{"formula": "Y3Fe4CmO12", "sg": "Pm", "xc": "r2SCAN+U", "mean Bader basin volume V_Bader of Y [Å^3]": 12.1, "mean Bader basin volume V_Bader of Fe [Å^3]": 7.4, "⟨V_Bader⟩(Cm) [Å^3]": 16.0, "mean Bader basin volume V_Bader of O [Å^3]": 12.2}
{"formula": "K2SeBr6", "sg": "P4/mnc", "case": "H(i) defect, at the defect's most favorable μ limit", "xc": "r2SCAN+rVV10 with HSE06 band edges", "defect formation energy at the valence band maximum (q = +1) [eV]": -0.28, "defect formation energy at the valence band maximum (q = 0) [eV]": 1.07, "defect formation energy at the valence band maximum (q = -1) [eV]": 2.91}
{"formula": "ZrNbB4", "sg": "P6/mmm", "xc": "PBEsol", "ωln [meV]": 41.6, "London penetration depth λL in the clean limit [nm]": 33, "superconducting coherence length in the clean limit [nm]": 6995, "λ⟨ω²⟩ [meV²]": 977}
{"formula": "Ti5Rh4Pt", "sg": "P4/mmm", "case": "keeping the Ti5Co4Pt lattice", "xc": "r2SCAN+rVV10", "calculated bandgap energy [eV]": 0.0}
{"formula": "Ba2MgSb2", "sg": "Ibam", "xc": "r2SCAN+rVV10", "average vibrational frequency of the barium atoms [1/cm]": 74, "average vibrational frequency of the magnesium atoms [1/cm]": 227, "average vibrational frequency of the antimony atoms [1/cm]": 92}
{"formula": "C8H3ClO3", "sg": "P-1", "xc": "r2SCAN+rVV10", "energy above the convex hull [meV atom⁻¹]": 249, "E_coh per atom [eV atom⁻¹]": 5.59, "density [g/cc]": 1.72}
{"formula": "BaMnAsF", "sg": "P4/nmm", "xc": "HSE06", "calculated minimum direct energy gap [eV]": 1.86, "calculated Eg (with SOC) [eV]": 1.82}
{"formula": "SnSeS4", "sg": "P2/m", "xc": "r2SCAN+rVV10", "lattice parameter along the a axis [Å]": 5.923, "b lattice parameter [Å]": 3.623, "lattice constant c [Å]": 6.209, "density [g/cc]": 4.062, "mean nearest-neighbor separation [Å]": 2.537, "conventional unit-cell parameter β [degrees]": 90.40}